Computed values

Task: estimate the r²SCAN, under hydrostatic pressure result for rhombohedral ordered FeGe0.2Si0.8 in R-3m.
Answer: bulk modulus K under hydrostatic loading 188 GPa